DFT results

Formula  Symmetry  Theory  Remark  Result
Mg2AgIn intermetallic  Pmm2, #25  r2SCAN meta-GGA  -  cell volume V 80.68 Å³; number of formula units Z 1
zeta-vanadium pentoxide  -  r2SCAN meta-GGA  -  cell volume V 524.2 Å³; number of formula units Z 6; volume per atom 12.48 Å³
molybdenum dinitride (MoN2)  R-3m, #166  r2SCAN+rVV10  -  cell volume V (hexagonal axes) 85.05 Å³; number of atoms in the cell 9; volume per atom 9.450 Å³
Ti3Ni2Al4 intermetallic  C222, #21  SevenNet-l3i5 (machine-learned potential)  -  cell volume V 272.8 Å³; number of formula units Z 2
cadmium cyanamide (CdCN2)  R-3m, #166  PET-OMat-S (machine-learned potential)  -  cell volume V (hexagonal axes) 164.7 Å³; number of atoms in the cell 12
SnGeS4  I-4  DFT (PBEsol)  -  cell volume V 306.8 Å³; number of formula units Z 2
rock-salt manganese(II) oxide  Fm-3m, #225  BEEF-vdW  -  cell volume V (8 atoms) 90.16 Å³
copper tetracyanonickelate (CuNi(CN)4)  Cmcm, #63  r2SCAN+rVV10  -  cell volume V (40 atoms) 578.8 Å³
CoPd5Pb2Bi2Se4  Cm, #8  r2SCAN meta-GGA  -  cell volume V 614.9 Å³; number of formula units Z 2
hafnium zirconium oxide (Hf3ZrO)  Pm-3m, #221  r2SCAN meta-GGA  -  cell volume V 91.00 Å³; number of formula units Z 1
lithium rhodium boride (Li7Rh7B4)  Cmmm, #65  DFT (PBEsol)  -  cell volume V (36 atoms) 436.3 Å³
Y2MgPd3Ge4  P-4m2  r2SCAN meta-GGA  -  cell volume V (10 atoms) 186.9 Å³; volume per atom 18.69 Å³
CuVO2F2  Cmcm  r2SCAN+rVV10  -  cell volume V (24 atoms) 255.4 Å³
KAuI3  C2/m  DFT (PBE)  -  cell volume V 856.8 Å³; number of atoms in the cell 20
L12 MnZn3  Pm-3m, #221  PET-OMat-S (machine-learned potential)  not the ground state  cell volume V 51.74 Å³; number of formula units Z 1
Suzuki-phase Na6MgBr8  -  r2SCAN meta-GGA  -  cell volume V 1638 Å³; number of atoms in the cell 60